{"compound": "Na3Y2PuSe6", "space_group": "C2/m", "method": "r2SCAN+rVV10", "cell volume V (Z = 2) [Å³]": 613.7, "volume per atom [Å³]": 25.57}
{"compound": "nitratine (NaNO3)", "space_group": "R-3c", "method": "r2SCAN meta-GGA", "cell volume V (hexagonal axes) [Å³]": 365.5, "number of formula units Z": 6}
{"compound": "SC16 AsGa", "method": "GFN1-xTB (tight binding)", "cell volume V (16 atoms) [Å³]": 353.3}
{"compound": "Cu2HgSe2SnTe2", "space_group": "Fmm2", "method": "MACE-MPA-0 (machine-learned potential)", "cell volume V (32 atoms) [Å³]": 910.1}
{"compound": "fluorite-type CoSi2", "space_group": "Fm-3m", "method": "GFN1-xTB (tight binding)", "cell volume V [Å³]": 164.2, "number of formula units Z": 4}
{"compound": "HgMgO2", "space_group": "R-3m", "method": "rev-vdW-DF2", "cell volume V (hexagonal axes) [Å³]": 162.7, "number of formula units Z": 3}
{"compound": "NaSnP", "space_group": "P3m1", "method": "r2SCAN meta-GGA", "cell volume V (3 atoms) [Å³]": 76.98}
{"compound": "ordered Ir3In0.5Al0.5", "space_group": "P4/mmm", "method": "r2SCAN meta-GGA", "cell volume V (8 atoms) [Å³]": 118.0}
{"compound": "Cd2Se2TeZn", "space_group": "I-4m2", "method": "r2SCAN meta-GGA", "cell volume V [Å³]": 343.4, "number of formula units Z": 2}
{"compound": "BBe2HO3", "space_group": "R-3c", "method": "r2SCAN+rVV10", "cell volume V (hexagonal axes) [Å³]": 397.5, "number of formula units Z": 6}
{"compound": "anatase TiO2", "space_group": "I41/amd", "method": "PET-MAD-S 1.6 (machine-learned potential)", "cell volume V (12 atoms) [Å³]": 136.1, "volume per atom [Å³]": 11.34}
{"compound": "Ga4LaPt2Rh", "space_group": "R-3m", "method": "r2SCAN meta-GGA", "cell volume V (hexagonal axes) [Å³]": 426.7, "number of formula units Z": 3}
{"compound": "AlLiTe2", "space_group": "I-42d", "method": "r2SCAN meta-GGA", "cell volume V [Å³]": 482.6, "number of atoms in the cell": 16, "volume per atom [Å³]": 30.16}
{"compound": "B4HfTa", "space_group": "Pmmm", "method": "GGA-PBEsol", "cell volume V [Å³]": 56.12, "number of formula units Z": 1, "volume per atom [Å³]": 9.354}
{"compound": "Al2Cd2Se3Te2", "space_group": "P-3m1", "method": "PET-OMAD-S+D3(BJ) (machine-learned potential)", "cell volume V (Z = 1) [Å³]": 229.8}
{"compound": "Li2O4SiSr", "space_group": "I-42m", "method": "r2SCAN meta-GGA", "cell volume V [Å³]": 178.3, "number of formula units Z": 2, "volume per atom [Å³]": 11.15}
{"compound": "IrZn2Zr3", "space_group": "P-3m1", "method": "r2SCAN meta-GGA", "cell volume V (6 atoms) [Å³]": 108.8}
{"compound": "K2NiF4-type F4K2Mn", "method": "r2SCAN meta-GGA", "cell volume V [Å³]": 228.1, "number of formula units Z": 2}
{"compound": "HfPdSi", "space_group": "P21/m", "method": "r2SCAN meta-GGA", "cell volume V [Å³]": 288.7, "number of formula units Z": 6}
{"compound": "orthorhombic ZnSiN2", "space_group": "Pna21", "method": "GGA-PBE", "cell volume V [Å³]": 168.8, "number of atoms in the cell": 16}
{"compound": "CuNO3", "space_group": "R-3c", "method": "GGA-PBEsol", "cell volume V (hexagonal axes, 30 atoms) [Å³]": 292.2}
{"compound": "GaSeTeTl", "space_group": "Ima2", "method": "SevenNet-l3i5 (machine-learned potential)", "cell volume V (Z = 4) [Å³]": 485.1}
{"compound": "TlSe-type InKS2", "method": "MACE-MPA-0 (machine-learned potential)", "cell volume V (16 atoms) [Å³]": 428.8}
{"compound": "FePO4", "space_group": "Cmcm", "method": "r2SCAN+U", "cell volume V [Å³]": 259.9, "number of atoms in the cell": 24}
{"compound": "Ca2In9La", "space_group": "P4/mmm", "method": "r2SCAN meta-GGA", "cell volume V [Å³]": 313.7, "number of atoms in the cell": 12, "volume per atom [Å³]": 26.14}
{"compound": "Cs2O7SrTa2", "space_group": "I4/mmm", "method": "r2SCAN meta-GGA", "cell volume V [Å³]": 389.5, "number of atoms in the cell": 24}
{"compound": "Mn2ZnC", "space_group": "P63/mmc", "method": "r2SCAN meta-GGA", "cell volume V (8 atoms) [Å³]": 91.44}
{"compound": "CoGaMnNb", "space_group": "F-43m", "method": "r2SCAN meta-GGA", "cell volume V [Å³]": 205.6, "number of formula units Z": 4, "volume per atom [Å³]": 12.85}
{"compound": "Al3GaP2Sb2", "space_group": "Amm2", "method": "PET-OMAD-S (machine-learned potential)", "cell volume V [Å³]": 389.3, "number of atoms in the cell": 16, "volume per atom [Å³]": 24.33}
{"compound": "H8SeSr8Te3", "space_group": "C2/m", "method": "GGA-PBEsol", "remark": "doubtful: it relaxed to a cell whose proportions differ from the given one's by over 8%", "cell volume V [Å³]": 846.1, "number of formula units Z": 2}
{"compound": "CuIn2LiSe4", "space_group": "I-4", "method": "r2SCAN meta-GGA", "cell volume V [Å³]": 405.4, "number of formula units Z": 2}
{"compound": "Br3ClGeNa2", "space_group": "Amm2", "method": "r2SCAN meta-GGA", "cell volume V [Å³]": 400.7, "number of atoms in the cell": 14, "volume per atom [Å³]": 28.62}